| Compound | Theory | Remark | Optical dielectric constant | Static relative permittivity |
|---|---|---|---|---|
| Zr-Hf-Ti-Ta-O glass (cation ratio Zr:Hf:Ti:Ta = 44:25:25:6) | r2SCAN+rVV10 | a learned potential made the glass | 4.77 | 22.8 |
| La-Zr-O glass (cation ratio La:Zr = 58:42) | r2SCAN+rVV10 | a learned potential made the glass | 4.40 | 25.6 |
| Sn-Ge-In-Ga-O glass (cation ratio Sn:Ge:In:Ga = 31:28:22:19) | r2SCAN+rVV10 | a learned potential made the glass | 3.86 | 12.5 |
| Te23.5O64.7Li5.9Nb5.9 glass | r2SCAN+rVV10 | a learned potential made the glass | 4.35 | 24.8 |
| Si22.6Al9.3B8.5O35.8N23.9 glass | r2SCAN+rVV10 | a learned potential made the glass | 3.04 | 6.45 |
| amorphous Si87Al13 oxynitride with 43% N | r2SCAN+rVV10 | a learned potential made the glass | 3.00 | 6.28 |
| germanium-arsenic-phosphorus-selenium glass (16 at.% Ge, 44 at.% As, 7 at.% P and 33 at.% Se) | r2SCAN+rVV10 | a learned potential made the glass | 10.1 | 14.5 |
| amorphous Hf50Al39Si11 oxynitride with 13% N | r2SCAN+rVV10 | a learned potential made the glass | 3.84 | 14.5 |
| (Hf0.52Zr0.31Si0.17)O2 glass | r2SCAN+rVV10 | a learned potential made the glass | 4.09 | 17.9 |
| Ta-Si-O glass (cation ratio Ta:Si = 62:38) | r2SCAN+rVV10 | a learned potential made the glass | 3.39 | 11.6 |
| germanium-selenium glass (49 at.% Ge and 51 at.% Se) | r2SCAN+rVV10 | a learned potential made the glass | 11.7 | 23.3 |
| amorphous As50Ge20Se30 | r2SCAN+rVV10 | a learned potential made the glass | 11.6 | 15.2 |
| amorphous As39Ge9Se52 | r2SCAN+rVV10 | a learned potential made the glass | 8.60 | 11.7 |
| Al-Hf-O glass (cation ratio Al:Hf = 56:44) | r2SCAN+rVV10 | a learned potential made the glass | 3.58 | 14.3 |
| amorphous Zr70Y21Hf9 oxynitride with 8% N | r2SCAN+rVV10 | a learned potential made the glass | 4.77 | 24.6 |
| amorphous Ta39Nb31Hf18Ge12 oxide | r2SCAN+rVV10 | a learned potential made the glass | 4.11 | 17.2 |
| Zn-Ge-Ga-O glass (cation ratio Zn:Ge:Ga = 67:25:8) | r2SCAN+rVV10 | a learned potential made the glass | 3.63 | 11.2 |
| amorphous Hf88Si12 oxynitride with 50% N | r2SCAN+rVV10 | a learned potential made the glass | 5.80 | 24.4 |
| IGO glass (Ga:In = 95:5) | r2SCAN+rVV10 | a learned potential made the glass | 3.63 | 11.9 |
| Si-B-Ca-O glass (cation ratio Si:B:Ca = 56:38:6) | r2SCAN+rVV10 | a learned potential made the glass; the cells have voids | 2.19 | 4.02 |
| Si37.3B3.7O17.1N41.9 glass | r2SCAN+rVV10 | a learned potential made the glass | 3.48 | 7.11 |
| amorphous Al59Si33Sr8 oxide | r2SCAN+rVV10 | a learned potential made the glass | 2.61 | 7.79 |
| Ta-Zr-Nb-O glass (cation ratio Ta:Zr:Nb = 72:23:5) | r2SCAN+rVV10 | a learned potential made the glass | 4.31 | 19.3 |